BIrY in P$\bar{6}$m2, no. 187
functional: DFT (r2SCAN)
elastic shear modulus: 36.9 GPa
Young's modulus: 103 GPa
Poisson's ratio: 0.39
mass density: 9.74 g/cc
bulk modulus: 149 GPa
A^U: 0.31